Computed values

Task: estimate the r2SCAN result for Ti2Cu2O (P-3m1).
Answer: total spin moment 0.00 μB per formula unit

Q: What does r2SCAN give for calcium-ferrite-type CaGa2O4 (Pnma)?
A: The total spin moment is 0.00 μB per formula unit.

Q: What does r2SCAN+rVV10 give for Ba2RhH4 (I4/mmm) (remark: the magnetic order is undecided)?
A: The total spin moment is 0.32 μB per formula unit.

Task: estimate the HSEsol result for BeIn15As15S (R3m).
Answer: total spin moment 0.00 μB per formula unit